{"formula": "ordered Na₀.₂₅Li₀.₇₅H", "sg": "Pm-3m", "xc": "MS2", "unit cell volume (8 atoms) [Å³]": 76.31}
{"formula": "dizinc titanate", "sg": "Cc", "xc": "r²SCAN", "unit cell volume (Z = 8) [Å³]": 603.7}
{"formula": "InAlAsSb", "sg": "P3m1", "xc": "PET-MAD-S 1.6 (machine-learned potential)", "unit cell volume [Å³]": 114.5, "number of formula units Z": 1, "volume per atom [Å³]": 28.61}
{"formula": "YPt2NiB", "sg": "P4/mmm", "xc": "GGA-PBEsol", "unit cell volume [Å³]": 73.50, "number of atoms in the cell": 5}
{"formula": "Ga₂NP", "sg": "P-6m2", "xc": "PBE+D3(BJ)", "unit cell volume (Z = 1) [Å³]": 78.42}
{"formula": "CsAgO₂", "sg": "Pmmm", "xc": "SCAN", "unit cell volume [Å³]": 78.11, "number of formula units Z": 1, "volume per atom [Å³]": 19.53}
{"formula": "Na₃ScBr₆", "sg": "P-31c", "xc": "r²SCAN", "unit cell volume [Å³]": 599.2, "number of atoms in the cell": 20, "volume per atom [Å³]": 29.96}
{"formula": "Ga₃P₂As", "sg": "Imm2", "xc": "r²SCAN+D3(BJ)-ATM", "unit cell volume [Å³]": 249.8, "number of formula units Z": 2}
{"formula": "LaAu₂B₂", "sg": "I4/mmm", "xc": "GGA-PBEsol", "unit cell volume [Å³]": 155.3, "number of atoms in the cell": 10, "volume per atom [Å³]": 15.53}
{"formula": "Bi₆OsO₁₂", "sg": "P-1", "xc": "r²SCAN", "unit cell volume [Å³]": 289.8, "number of atoms in the cell": 19}
{"formula": "ordered Si₀.₅Sn₀.₅", "sg": "Fm-3m", "xc": "GGA-PBEsol", "unit cell volume [Å³]": 173.4, "number of atoms in the cell": 8}
{"formula": "NbMo7", "sg": "Im-3m", "xc": "r²SCAN+SOC", "unit cell volume [Å³]": 254.3, "number of atoms in the cell": 16}
{"formula": "columbium", "sg": "Fddd", "xc": "EAM (force field)", "unit cell volume [Å³]": 146.5, "number of atoms in the cell": 8}
{"formula": "Ru2O5", "sg": "C2/m", "xc": "r²SCAN+SOC", "unit cell volume (14 atoms) [Å³]": 176.1}
{"formula": "InAl₃P₃Sb", "sg": "Pmm2", "xc": "PET-MAD-S 1.6 (machine-learned potential)", "unit cell volume [Å³]": 190.7, "number of atoms in the cell": 8, "volume per atom [Å³]": 23.84}
{"formula": "Hf5C", "sg": "R-3m", "xc": "r²SCAN+D3(BJ)", "unit cell volume (hexagonal axes, Z = 3) [Å³]": 347.4, "volume per atom [Å³]": 19.30}